r²SCAN gives Th2N2S (P-3m1) (at 600 K) a lattice thermal conductivity of 7.8 W/(m K), an isotopically pure lattice thermal conductivity of 7.8 W/(m K), a lattice thermal conductivity in 100 nm grains of 5.1 W/(m K), a lattice thermal diffusivity of 3.8 mm²/s, an isochoric heat capacity of 2.04 MJ/(m³ K) and a heat capacity weighted anharmonic linewidth percent of frequency of 1.8.
r²SCAN predicts that MgAlO(PO4) (P21/c) (at 600 K) has a lattice thermal conductivity of 4.1 W/(m K), an isotopically pure lattice thermal conductivity of 4.1 W/(m K), a lattice thermal conductivity in 100 nm grains of 3.2 W/(m K), a lattice thermal diffusivity of 1.4 mm²/s, an isochoric heat capacity of 2.93 MJ/(m³ K) and a heat capacity weighted anharmonic linewidth percent of frequency of 3.1.
r2SCAN+U predicts that Ba4Mn3TiO12 (R-3m) (at 600 K) has a lattice thermal conductivity of 2.9 W/(m K), an isotopically pure lattice thermal conductivity of 2.9 W/(m K), a lattice thermal conductivity in 100 nm grains of 2.4 W/(m K), a lattice thermal diffusivity of 0.96 mm²/s, an isochoric heat capacity of 3.01 MJ/(m³ K) and a heat capacity weighted anharmonic linewidth percent of frequency of 4.3.
r2SCAN+rVV10 gives CdI2 (R-3m) (at 300 K) a lattice thermal conductivity of 0.95 W/(m K), an isotopically pure lattice thermal conductivity of 0.95 W/(m K), a lattice thermal conductivity in 100 nm grains of 0.81 W/(m K), a lattice thermal diffusivity of 0.83 mm²/s, an isochoric heat capacity of 1.14 MJ/(m³ K) and a heat capacity weighted anharmonic linewidth percent of frequency of 6.3.
r²SCAN predicts that Zn3WN4 (Pmn21) (at 600 K) has a lattice thermal conductivity of 16 W/(m K), an isotopically pure lattice thermal conductivity of 17 W/(m K), a lattice thermal conductivity in 100 nm grains of 8.7 W/(m K), a lattice thermal diffusivity of 5.2 mm²/s, an isochoric heat capacity of 3.12 MJ/(m³ K) and a heat capacity weighted anharmonic linewidth percent of frequency of 1.5.
r2SCAN+rVV10 predicts that In2SnTe (I-42d) (at 600 K) has a lattice thermal conductivity (a) of 1.7 W/(m K), a lattice thermal conductivity (b) of 1.7 W/(m K) and a lattice thermal conductivity (c) of 1.6 W/(m K).
r2SCAN+rVV10 gives Sr2MgBi2 (Cmc21) (at 600 K) a lattice thermal conductivity (a) of 1.0 W/(m K), a lattice thermal conductivity (b) of 0.62 W/(m K) and a lattice thermal conductivity (c) of 0.68 W/(m K).
r2SCAN+rVV10 predicts that ScP2S6 (R3) (at 600 K) (remark: metallic, and in good metals electrons carry most of the heat; the lattice part leaves out scattering by electrons, so may be too high) has a lattice thermal conductivity of 1.5 W/(m K), an isotopically pure lattice thermal conductivity of 1.5 W/(m K), a lattice thermal conductivity in 100 nm grains of 1.3 W/(m K), a lattice thermal diffusivity of 0.87 mm²/s, an isochoric heat capacity of 1.75 MJ/(m³ K) and a heat capacity weighted anharmonic linewidth percent of frequency of 4.2.
r²SCAN gives CaIn2O4 (Fd-3m) (at 600 K) a lattice thermal conductivity of 6.8 W/(m K), an isotopically pure lattice thermal conductivity of 6.8 W/(m K), a lattice thermal conductivity in 100 nm grains of 4.2 W/(m K), a lattice thermal diffusivity of 2.5 mm²/s, an isochoric heat capacity of 2.74 MJ/(m³ K) and a heat capacity weighted anharmonic linewidth percent of frequency of 3.6.
r2SCAN+rVV10 predicts that ScBr3 (R-3) (at 300 K) has a lattice thermal conductivity (a) of 2.3 W/(m K), a lattice thermal conductivity (b) of 2.3 W/(m K) and a lattice thermal conductivity (c) of 0.69 W/(m K).
r2SCAN+rVV10 gives RhTeCl (C2/m) (at 600 K) a lattice thermal conductivity of 4.3 W/(m K), an isotopically pure lattice thermal conductivity of 4.3 W/(m K), a lattice thermal conductivity in 100 nm grains of 3.3 W/(m K), a lattice thermal diffusivity of 2.4 mm²/s, an isochoric heat capacity of 1.75 MJ/(m³ K) and a heat capacity weighted anharmonic linewidth percent of frequency of 2.3.
r2SCAN+rVV10 gives BaAu2GeSe2S2 (C2) (at 300 K) a lattice thermal conductivity of 1.2 W/(m K), an isotopically pure lattice thermal conductivity of 1.2 W/(m K), a lattice thermal conductivity in 100 nm grains of 0.90 W/(m K), a lattice thermal diffusivity of 0.79 mm²/s, an isochoric heat capacity of 1.49 MJ/(m³ K) and a heat capacity weighted anharmonic linewidth percent of frequency of 2.8.
r2SCAN+U predicts that NiTi4(PO4)6 (R-3) (at 600 K) has a lattice thermal conductivity (a) of 1.9 W/(m K), a lattice thermal conductivity (b) of 1.9 W/(m K) and a lattice thermal conductivity (c) of 1.6 W/(m K).
r2SCAN+U predicts that CaTaWO6 (P42nm) (at 300 K) has a lattice thermal conductivity (a) of 7.1 W/(m K), a lattice thermal conductivity (b) of 7.1 W/(m K) and a lattice thermal conductivity (c) of 5.6 W/(m K).
r²SCAN gives BaZnTe2O7 (Ama2) (at 300 K) a lattice thermal conductivity (a) of 4.6 W/(m K), a lattice thermal conductivity (b) of 1.7 W/(m K) and a lattice thermal conductivity (c) of 3.4 W/(m K).
r²SCAN predicts that Ti2GaC MAX phase (at 600 K) (remark: metallic, and in good metals electrons carry most of the heat; by r2SCAN, their part is 50 W/(m K) at 300 K; the lattice part leaves out scattering by electrons, so may be too high) has a lattice thermal conductivity (a) of 8.4 W/(m K), a lattice thermal conductivity (b) of 8.4 W/(m K) and a lattice thermal conductivity (c) of 5.8 W/(m K).
r2SCAN+rVV10 predicts that MnInAlSe4 (I-4) (at 600 K) has a lattice thermal conductivity (a) of 2.0 W/(m K), a lattice thermal conductivity (b) of 2.0 W/(m K) and a lattice thermal conductivity (c) of 3.0 W/(m K).
r2SCAN+rVV10 gives Cs4ZrO4 (P21/c) (at 300 K) a lattice thermal conductivity of 0.59 W/(m K), an isotopically pure lattice thermal conductivity of 0.59 W/(m K), a lattice thermal conductivity in 100 nm grains of 0.55 W/(m K), a lattice thermal diffusivity of 0.41 mm²/s, an isochoric heat capacity of 1.45 MJ/(m³ K) and a heat capacity weighted anharmonic linewidth percent of frequency of 6.4.
r2SCAN+rVV10 gives Pb2CdI6 (P-31m) (at 300 K) a lattice thermal conductivity (a) of 0.79 W/(m K), a lattice thermal conductivity (b) of 0.79 W/(m K) and a lattice thermal conductivity (c) of 0.34 W/(m K).
r2SCAN+rVV10 predicts that TlTbS2 (R-3m) (at 300 K) has a lattice thermal conductivity of 2.1 W/(m K), an isotopically pure lattice thermal conductivity of 2.1 W/(m K), a lattice thermal conductivity in 100 nm grains of 1.6 W/(m K), a lattice thermal diffusivity of 1.4 mm²/s, an isochoric heat capacity of 1.52 MJ/(m³ K) and a heat capacity weighted anharmonic linewidth percent of frequency of 3.8.
r2SCAN+rVV10 predicts that BaTaNbS6 (P3) (at 300 K) has a lattice thermal conductivity (a) of 0.85 W/(m K), a lattice thermal conductivity (b) of 0.85 W/(m K) and a lattice thermal conductivity (c) of 0.58 W/(m K).
r²SCAN gives AlB2-type ScB2 (P6/mmm) (at 600 K) (remark: metallic, and in good metals electrons carry most of the heat; by r2SCAN, their part is 84 W/(m K) at 300 K; the lattice part leaves out scattering by electrons, so may be too high) a lattice thermal conductivity (a) of 36 W/(m K), a lattice thermal conductivity (b) of 36 W/(m K) and a lattice thermal conductivity (c) of 26 W/(m K).
r²SCAN predicts that GeTa2O6 (Cc) (at 300 K) has a lattice thermal conductivity of 5.5 W/(m K), an isotopically pure lattice thermal conductivity of 5.5 W/(m K), a lattice thermal conductivity in 100 nm grains of 3.4 W/(m K), a lattice thermal diffusivity of 2.2 mm²/s, an isochoric heat capacity of 2.52 MJ/(m³ K) and a heat capacity weighted anharmonic linewidth percent of frequency of 2.4.
r2SCAN+rVV10 gives EuAl2Se4 (Cccm) (at 600 K) a lattice thermal conductivity (a) of 1.9 W/(m K), a lattice thermal conductivity (b) of 0.91 W/(m K) and a lattice thermal conductivity (c) of 0.88 W/(m K).